First-principles data

Cs2BeO2 (C2/m) | r2SCAN | average partial charge on cesium by Bader partitioning 0.81 e | average partial charge on beryllium by Bader partitioning 1.72 e | average partial charge on oxygen by Bader partitioning -1.67 e
orthorhombic BaRuOF4 (Pbcm) | r2SCAN | zz component of the Ba electric-field-gradient tensor in its principal axis system -2.03 ×10²¹ V/m² | Ba quadrupolar asymmetry parameter ηQ 0.99 | abs(CQ) for Ba 11.6 MHz | highest Ba NQR frequency 6.69 MHz | zz component of the Ru electric-field-gradient tensor in its principal axis system -10.8 ×10²¹ V/m² | Ru quadrupolar asymmetry parameter ηQ 0.35
monoclinic Ag3RhCl6 (P2_1/c) | r2SCAN | hole effective mass mh* at 5° from [001] 1.5 mₑ | mh* (∥ b) 1.8 mₑ | hole effective mass at 5° from the normal to the bc plane 3.4 mₑ
RhPt3Zn (Cmcm) | r2SCAN | mean Bader atomic volume of rhodium 14.2 Å3 | mean Bader atomic volume of platinum 16.3 Å3 | mean Bader atomic volume of zinc 9.8 Å3
monoclinic LaAgSe2 (Cc) | r2SCAN+rVV10 | E_hull 103 meV per atom | cohesive energy Ec 4.63 eV per atom | theoretical density 6.07 g/cm3
wurtzite InAs, Nd-on-In substitution, at the allowed chemical potentials that minimize its formation energy | r2SCAN+rVV10 with HSE06 band edges | formation energy with the Fermi level at midgap 1.81 eV
orthorhombic CsRbLi2I4 (Imm2) | r2SCAN+D3(BJ)-ATM | average ε∞ 2.920 | isotropically averaged refractive index n(λ → ∞) 1.709
tetragonal Cd4MnTe4Se (I-4) | r2SCAN+rVV10 | computed minimum direct band gap 1.39 eV | computed Eg^SOC 1.20 eV
monoclinic BaTh(PO4)2 (C2/c) | r2SCAN | E_hull 0.0 meV per atom | cohesive energy Ec 6.34 eV per atom | theoretical density 5.71 g/cm3 | formation enthalpy with spin-orbit coupling -3.219 eV per atom
tetragonal SrCaSb (I4/mmm), 600 K | r2SCAN+rVV10 | κL along a in a single 100 nm grain 2.1 W/mK | κL along b in a single 100 nm grain 2.1 W/mK | κL ∥ c (within one 100 nm grain) 1.1 W/mK
perovskite YScO3 | HSE06 | computed energy gap 6.33 eV; vs experiment: YScO3 (phase not stated): band gap = 5.8 eV (film, co-sputtered on Ge)
CdIn2Se2S2 (C2) | r2SCAN with spin–orbit coupling | valence-band spin-orbit splitting ΔSO 0.23 eV | valence-band spin-splitting energy 0.00 meV | VB spin-splitting coefficient α 0.11 eV Å | energy separation of the spin-split conduction bands 0.00 meV | conduction band spin splitting parameter αc 0.12 eV Å
tetragonal Ba2Y2Sn2O (I4/mmm) | LDA | V/N 28.4 Å³/atom
hexagonal Cu3Nb2N3S (P6_3/mmc) | r2SCAN+rVV10 | E_f -0.48 eV per atom
trigonal Hf4CNS2 (P-3m1) | r2SCAN | zz component of the C electric-field-gradient tensor in its principal axis system 0.45 ×10²¹ V/m² | C quadrupolar asymmetry parameter ηQ 0.00 | zz component of the N electric-field-gradient tensor in its principal axis system -0.15 ×10²¹ V/m² | N quadrupolar asymmetry parameter ηQ 0.00 | abs(CQ) for N 0.075 MHz | highest N NQR frequency 0.056 MHz
monoclinic SrBiBS4 (C2/m) | r2SCAN+rVV10 | abs(CQ) for Bi 478 MHz | highest Bi NQR frequency 77.8 MHz | zz component of the B electric-field-gradient tensor in its principal axis system 2.90 ×10²¹ V/m² | B quadrupolar asymmetry parameter ηQ 0.00 | abs(CQ) for B 2.84 MHz | highest B NQR frequency 1.42 MHz